Calculated properties

Calculations on Sc2MnCo2Sn in P-3m1 with v2-sregTM (remark: another spin order may be lower) yield a magnetic moment of 4.56 μB/formula unit. Calculations on MgCd₂Te₃ in No. 9 with r2SCAN yield a magnetic moment of 0.00 μB per formula unit. With r2SCAN+rVV10, we obtain for KLiMgTe₂ in No. 119 a total spin moment of 0.00 μB/formula unit. With r2SCAN, we obtain for Pr2Co2Si2I in I4/mmm (remark: 4f moments left out) a M_tot of 0.00 μB per formula unit.